{"compound": "Al2 In1 P3", "space_group": "Immm", "system": "cell parameters taken from GaAl2P3", "method": "PET-OMAD-S (machine-learned potential)", "lowest optical phonon at the zone centre (negative if imaginary) [cm⁻¹]": 96.82}